First-principles data

r2SCAN+rVV10 run on monoclinic BiSb₃Se₄Te₂ (space group Cm) finished: unit cell volume = 589.8 Å³, number of formula units Z = 2
PET-OMAD-S (machine-learned potential) run on rhombohedral Sn₂SeTe (space group R3̄m) finished: unit cell volume (hexagonal axes, 12 atoms) = 343.0 Å³, volume per atom = 28.58 Å³